According to HSE06, PbMgF4 (Cmc21) has a computed E_gap of 6.4 eV. According to DD-r²SCANH, Ba2LaTaO6 (C2/m) has a computed E_gap of 5.9 eV. According to HSE06, WMo2Ta (P4/mmm) has a computed E_gap of 0.0 eV. At the r²SCAN+rVV10 level, KZnSnTe3 (P21/m) shows a computed E_gap of 0.0 eV.